Compound	Space group	System	Theory	Result
β-Ga2O3	-	zinc-zirconium pair (Zn_Ga–Zr_Ga)	PBE0	E(+1/0) - E_VBM 0.98 eV
ordered Ga0.8Al0.2	#123	-	DFT-r2SCAN	modulus of rigidity (G) 7.7 GPa; E-modulus 22.2 GPa; Poisson ratio 0.44; calculated density 5.31 g/cm^3; modulus of hydrostatic compression 59.1 GPa; universal anisotropy factor AU 12
Cs2LiMnCl6	C2/m	-	r²SCAN+U+rVV10 shifted to the HSE06 gap	computed blueshift of the absorption onset from the bandgap 0.13 eV; energy at which direct absorption first reaches 10 per micrometre 2.69 eV; direct absorption coefficient at 589 nm 1.8 per μm; limiting efficiency of a 0.5-micrometre-thick solar cell based on the direct absorption spectrum 18.3 %
(001) CaGaMg2 surface	#63	Mg termination above CaGa	DFT-r2SCAN	tensile surface stress τ averaged over in-plane directions 0.4 N/m